DFT results

C<sub>15</sub>H<sub>13</sub>BrN<sub>2</sub> (P-1) / r2SCAN+rVV10 / elastic stiffness C24 -0.9 GPa / elastic stiffness C25 -0.4 GPa / elastic stiffness C26 -3.8 GPa / elastic stiffness C34 0.3 GPa / elastic stiffness C35 4.1 GPa / elastic stiffness C36 2.1 GPa
Sr6Ru3O14 (P3) / r²SCAN / bulk modulus K 55 GPa